Simulation summary

With r2SCAN+rVV10, we obtain for PdCs$_{3}$ClF$_{4}$ [Imm2, no. 44] a volume of the conventional unit cell (Z = 2) of 522.9 Å³ and a volume per atom of 29.05 Å³. Calculations on Mn2TiSi [P4/mmm] with DFT-r2SCAN yield a volume of the unit cell (Z = 1) of 50.40 Å³. Calculations on PdRh$_{3}$Fe$_{8}$ [I4/mmm, no. 139] with DFT-r2SCAN yield a conventional cell volume of 310.8 Å³, a number of formula units Z of 2 and a volume per atom of 12.95 Å³. Calculations on 4H-CdI2 [P63mc] with DFT (LDA) yield a volume of the unit cell of 199.9 Å³ and a number of atoms in the cell of 6. Calculations on BeCd$_{4}$S$_{5}$ [I$\bar{4}$, no. 82] with DFT-r2SCAN yield a unit cell volume of 452.4 Å³ and a number of formula units Z of 2. Calculations on Ga$_{2}$NP [Pmn2$_{1}$, no. 31] with DFT-PBEsol yield a cell volume (8 atoms) of 122.2 Å³. Calculations on rock-salt CdS [Fm-3m] with PBE+D2 yield a volume of the unit cell (Z = 4) of 156.0 Å³ and a volume per atom of 19.50 Å³. With DFT-r2SCAN, we obtain for CrIr5 [Cmmm] a unit cell volume (Z = 2) of 167.2 Å³. Calculations on Al$_{14}$Pt$_{2}$La$_{3}$Eu [Imm2, no. 44] with PBE+U yield a volume of the conventional unit cell (40 atoms) of 838.0 Å³. Calculations on La2Cu2Al3Ga3 [C2] with SG4 yield a conventional cell volume (20 atoms) of 375.5 Å³. Calculations on HgCl2 [Pnma] with DFT-PBEsol (remark: it relaxed far from the starting structure) yield a conventional cell volume (Z = 4) of 337.6 Å³. Calculations on InBiTeO$_{6}$ [P312, no. 149] with DFT-r2SCAN yield a volume of the unit cell (9 atoms) of 124.4 Å³. Calculations on Al$_{5}$P$_{4}$As [I$\bar{4}$m2, no. 119] with DFT-r2SCAN yield a conventional cell volume of 420.0 Å³, a number of formula units Z of 2 and a volume per atom of 21.00 Å³. Calculations on AgCo$_{4}$ [C2, no. 5] with DFT-PBEsol yield a unit cell volume of 235.4 Å³ and a number of formula units Z of 4. With r2SCANh, we obtain for triclinic K₂CdSnTeSeS₂ [P1] a conventional cell volume of 466.6 Å³ and a number of atoms in the cell of 16. With DFT-r2SCAN, we obtain for TaGe$_{9}$ [Cmcm, no. 63] a unit cell volume (160 atoms) of 3467 Å³. With DFT-r2SCAN, we obtain for KAs$_{4}$O$_{6}$N$_{3}$ [P6/mmm, no. 191] a cell volume (14 atoms) of 226.8 Å³. Calculations on PdTiGe [P$\bar{6}$2m, no. 189] with PET-OMat-S (machine-learned potential) yield a unit cell volume of 142.7 Å³ and a number of formula units Z of 3. With DFT-r2SCAN, we obtain for CuAu3Ag2Sn2 [Pn-3m] a unit cell volume of 296.0 Å³ and a number of atoms in the cell of 16. Calculations on ScYSe$_{2}$ [R$\bar{3}$m, no. 166] with DFT-PBEsol yield a unit cell volume (hexagonal axes) of 255.7 Å³, a number of atoms in the cell of 12 and a volume per atom of 21.31 Å³. With PET-OMAD-S (machine-learned potential), we obtain for WLi$_{3}$O$_{3}$F$_{3}$ [R3, no. 146] a unit cell volume (hexagonal axes) of 309.2 Å³ and a number of atoms in the cell of 30. With DFT-r2SCAN, we obtain for ZnHg$_{6}$S$_{2}$Se$_{5}$ [R3m, no. 160] a unit cell volume (hexagonal axes) of 1156 Å³ and a number of formula units Z of 3. With r2SCAN+U, we obtain for Fe$_{3}$O$_{5}$B ludwigite [Pbam, no. 55] a conventional cell volume of 360.7 Å³, a number of atoms in the cell of 36 and a volume per atom of 10.02 Å³. Calculations on CuLaSrTlO$_{5}$ [Aem2, no. 39] with DFT-r2SCAN yield a volume of the unit cell of 505.1 Å³ and a number of atoms in the cell of 36.